r2SCAN+D3 run on amorphous As51Se49 (remark: a learned potential made the glass) finished: formation energy per atom (ΔEf) = -0.009 eV atom⁻¹
HISS run on NbW3 (Immm), at 4 GPa finished: D(E) averaged from about 0.2 eV below to about 0.2 eV above EF = 0.289 states/eV per atom, average Fermi velocity = 9.066 10⁵ m/s